DFT results

With PET-OMat-S (machine-learned potential), we obtain for CoNiSi2As2 [R3m] (remark: doubtful: it relaxed to a cell whose proportions differ from the given one's by over 8%) a unit cell volume (hexagonal axes) of 267.8 Å³, a number of atoms in the cell of 18 and a volume per atom of 14.88 Å³.

Calculations on Zn4SeTe3 [P-4m2] with r2SCAN meta-GGA yield a unit cell volume (8 atoms) of 216.0 Å³ and a volume per atom of 27.00 Å³.

With r2SCAN meta-GGA, we obtain for Y2Ir3Rh [R-3m] a unit cell volume (hexagonal axes, 18 atoms) of 320.0 Å³ and a volume per atom of 17.78 Å³.

With r2SCAN+U, we obtain for CaFe3O(PO4)3 [P2_1/m] a unit cell volume of 480.4 Å³ and a number of atoms in the cell of 40.

With DFT (PBEsol), we obtain for Mg2CdTeSe2 [P21] a unit cell volume (12 atoms) of 347.1 Å³.

Calculations on Mo2N [I41/amd] with r2SCANh yield a unit cell volume (Z = 4) of 142.1 Å³.

With r2SCAN+U, we obtain for Cs3UCl6 [P2_1/c] a unit cell volume (Z = 2) of 807.6 Å³.

Calculations on V2Al [Cmcm] with PET-MAD-S 1.6 (machine-learned potential) yield a unit cell volume of 165.6 Å³ and a number of formula units Z of 4.

Calculations on FrPdH [Cmcm] with HSE06 hybrid DFT yield a unit cell volume of 341.0 Å³ and a number of formula units Z of 4.

Calculations on antifluorite lithium telluride with r2SCAN+D3(BJ) yield a unit cell volume of 270.0 Å³ and a number of atoms in the cell of 12.

With DFT (PBE), we obtain for CsYOS [Pmm2] a unit cell volume of 122.3 Å³ and a number of formula units Z of 1.

With r2SCAN meta-GGA, we obtain for CdLa2N2 [I4/mmm] a unit cell volume of 197.2 Å³ and a number of atoms in the cell of 10.